{"compound": "CaPdSi", "space_group": "P21/c", "method": "DFT-r2SCAN", "bare plasma frequency ωpl [eV]": 2.86, "vF,rms [×10⁵ m/s]": 4.08, "ρ0 × λ [×10⁻¹⁶ Ω m²]": 26.7, "minimum plasma energy ħω_p [eV]": 2.53, "largest principal plasma frequency [eV]": 3.14, "ρλ along the most favorable axis [×10⁻¹⁶ Ω m²]": 23.0}
{"compound": "Mn12Tm", "space_group": "I-4m2", "method": "DFT-r2SCAN", "remark": "metallic, and in good metals electrons carry most of the heat", "Pugh's ratio B/G": 1.09, "speed of sound (longitudinal) [km/s]": 4.73, "transverse sound velocity [km/s]": 3.04, "Debye-averaged speed of sound [km/s]": 3.34, "T_Debye [K]": 397, "minimal lattice thermal conductivity (k_min) [W/m-K]": 0.96}
{"compound": "La2MnPd3Ge4", "space_group": "P-4m2", "method": "DFT-r2SCAN", "elastic constant C11 [GPa]": 167, "elastic constant C12 [GPa]": 58.6, "elastic constant C13 [GPa]": 90.9, "elastic constant C33 [GPa]": 143, "elastic constant C44 [GPa]": 53.2, "elastic constant C66 [GPa]": 32.2}
{"compound": "SrRuF6", "space_group": "P-1", "method": "DFT-r2SCAN", "Vzz(Sr) [×10²¹ V/m²]": 3.44, "(Vxx − Vyy)/Vzz at the Sr site": 0.41, "abs(CQ) for Sr [MHz]": 25.4, "highest-frequency Sr NQR line [MHz]": 4.17, "Vzz(Ru) [×10²¹ V/m²]": 22.3, "(Vxx − Vyy)/Vzz at the Ru site": 0.05}
{"compound": "Sn2Al2PtIrY3", "space_group": "Amm2", "system": "119Sn Mössbauer parameters", "method": "DFT-r2SCAN", "Sn isomer shift relative to CaSnO3 or SnO2 [mm/s]": 1.80, "Sn quadrupole splitting [mm/s]": 1.23, "Vzz(Sn) [×10²¹ V/m²]": -14.6, "(Vxx − Vyy)/Vzz at the Sn site": 0.27}
{"compound": "TlNbO2F2", "space_group": "Cm", "method": "r2SCAN+rVV10", "ΔHf [eV per atom]": -2.7}
{"compound": "baddeleyite (zirconium dioxide)", "system": "Sr_Zr", "method": "PBE0", "remark": "the host may rearrange around Sr_Zr(+2); the host may rearrange around Sr_Zr(0)", "transition level (2+/0) above Ev [eV]": 0.72}
{"compound": "AuV", "space_group": "P4/mmm", "method": "DFT-r2SCAN", "mass density [g/cm3]": 12.88, "energy of cohesion [eV per atom]": 4.16, "electronic density of states at the Fermi level N(EF) [per eV per atom]": 0.86}
{"compound": "ReZrSi", "space_group": "P-62m", "method": "DFT-r2SCAN", "Zr 4d PDOS at EF (states/eV/Zr atom)": 0.21, "Re 5d PDOS at EF (states/eV/Re atom)": 0.39, "Si 3p PDOS at EF (states/eV/Si atom)": 0.069}
{"compound": "OsSr2K3O6", "space_group": "C2/m", "method": "DFT-r2SCAN", "energy above the hull (EAH) [meV per atom]": 11, "energy of cohesion [eV per atom]": 4.62, "mass density [g/cm3]": 4.97, "energy of formation including the spin-orbit interaction [eV per atom]": -2.012}
{"compound": "Mn2Gd2O7", "space_group": "C2/m", "system": "uniaxial strain ∥ [100]: -3.6%", "method": "PET-OMat-S (machine-learned potential)", "mean atomic volume [A^3/atom]": 15}
{"compound": "Cu2YO4", "space_group": "C2/c", "system": "transition: Néel", "method": "HSE06 fit to orders", "remark": "from a doubtful fit", "mean-field T_N from exchange constants fitted to magnetic orderings in HSE06 [K]": 16, "Curie–Weiss temperature ΘCW from a spin-model fit to HSE06 energies of magnetic orders [K]": 2, "HSE06 spin-wave bandwidth from exchange constants fitted to magnetic orderings [meV]": 12, "magnon speed from a fit to HSE06 energies of magnetic configurations [km/s]": 3.1}
{"compound": "VTi2GeSi5", "space_group": "C2", "method": "DFT-PBEsol", "mean atomic volume [A^3/atom]": 14}
{"compound": "CaSb10O10S6", "space_group": "C2/c", "method": "DFT-r2SCAN", "Vzz(Ca) [×10²¹ V/m²]": 1.90, "(Vxx − Vyy)/Vzz at the Ca site": 0.57, "abs(CQ) for Ca [MHz]": 1.88, "highest-frequency Ca NQR line [MHz]": 0.388}
{"compound": "Hf4PtN3", "space_group": "P63/mmc", "method": "DFT-PBEsol", "theoretical energy gap [eV]": 0.0}
{"compound": "Ti6SnSb", "space_group": "Pm-3", "system": "wavelength: 633, thickness: 10", "method": "DFT-PBEsol", "b*": -1, "CIE 1976 a,b chroma": 8, "α_sol (flat surface) [%]": 40, "luminous transmittance in daylight (10 nm film) [%]": 32, "width of the energy window where the principal components of Re ε differ in sign [eV]": 0.00, "polarization contrast in reflectance at 633 nm [points]": 0}
{"compound": "Y8CN3S4", "space_group": "R-3m", "method": "DFT-r2SCAN", "remark": "metallic, and in good metals electrons carry most of the heat", "Pugh's ratio B/G": 1.46, "speed of sound (longitudinal) [km/s]": 6.73, "transverse sound velocity [km/s]": 4.03, "Debye-averaged speed of sound [km/s]": 4.46, "T_Debye [K]": 506, "minimal lattice thermal conductivity (k_min) [W/m-K]": 1.2}
{"compound": "SnTi3Se3Te5", "space_group": "P3m1", "system": "at the lattice parameters of Ti3VSe3Te5", "method": "rev-vdW-DF2", "density of states within about 0.4 eV of the Fermi energy [states/eV per atom]": 0.675}
{"compound": "ZrP2S7", "space_group": "Fddd", "system": "at 300 K", "method": "r2SCAN+rVV10", "κL [W/m-K]": 2.0, "monoisotopic lattice thermal conductivity [W/m-K]": 2.1, "lattice thermal conductivity including grain-boundary scattering (100 nm grains) [W/m-K]": 1.3, "lattice thermal diffusivity αL [mm²/s]": 1.4, "heat capacity at constant volume (Cv) [MJ/(m³ K)]": 1.45, "heat-capacity-weighted anharmonic linewidth (% of frequency)": 1.3}
{"compound": "amorphous Si77B18C5 at 2.479 g/cm³", "method": "r2SCAN+rVV10", "remark": "a learned potential made the glass; this method failed its lab check; its conductivities tend to be low", "κ at 300 K in the Allen-Feldman model [W/m-K]": 0.754, "thermal diffusivity D at T = 300 K [mm²/s]": 0.392}
{"compound": "ErHCl", "space_group": "R-3m", "method": "r2SCAN+rVV10", "one-dimensional rms displacement of Er atoms at 0 K [angstrom]": 0.033, "one-dimensional rms displacement of H atoms at 0 K [angstrom]": 0.124, "one-dimensional rms displacement of Cl atoms at 0 K [angstrom]": 0.052}
{"compound": "bismuthyl nitrate (BiO(NO3))", "space_group": "Aem2", "method": "r2SCAN and r2SCAN+rVV10", "remark": "signs depend on the cell's orientation", "electronic part of the linear electro-optic coefficient r42 [pm/V]": 0.39, "electronic part of the linear electro-optic coefficient r33 [pm/V]": 0.37, "electronic part of the linear electro-optic coefficient r23 [pm/V]": 0.33, "electronic part of the linear electro-optic coefficient r13 [pm/V]": -0.73, "electronic part of the linear electro-optic coefficient r51 [pm/V]": -0.72}
{"compound": "Cu2PdF8", "space_group": "P21/c", "method": "DFT-HSE06", "theoretical min. direct gap [eV]": 2.84}
{"compound": "RbGeCl3", "space_group": "Amm2", "method": "DFT (LDA)", "remark": "doubtful: it includes the strain energy of another functional's geometry", "ΔHf [eV per atom]": -1.5}